At the r2SCAN meta-GGA level, RbCaVO4 in P21/m shows a unit-cell volume of 244.9 Å³ and a number of atoms in the cell of 14.

At the DFT (PBEsol) level, CsNa4LiBi2 in P3m1, trigonal shows a unit-cell volume of 276.0 Å³ and a number of formula units Z of 1.

At the OFR2 level, SrGe2 in P-3m1 shows a unit-cell volume of 74.13 Å³ and a number of atoms in the cell of 3.

According to r2SCAN meta-GGA, TaNbC2 in P63/mmc, hexagonal has a unit-cell volume of 89.12 Å³ and a number of formula units Z of 2.

At the r2SCAN meta-GGA level, LuSc3B8 in P6/mmm, hexagonal shows a unit-cell volume of 123.9 Å³ and a number of formula units Z of 1.

According to SevenNet-l3i5 (machine-learned potential), SbAlO3 in Pm-3m, cubic has a unit-cell volume (Z = 1) of 52.87 Å³.

At the MACE-MPA-0 (machine-learned potential) level, Ba2TiCuN in P4/mmm shows a unit-cell volume (5 atoms) of 138.5 Å³.

According to DFT-LDA, NaNO2 in Imm2 has a unit-cell volume (Z = 2) of 97.66 Å³ and a volume per atom of 12.21 Å³.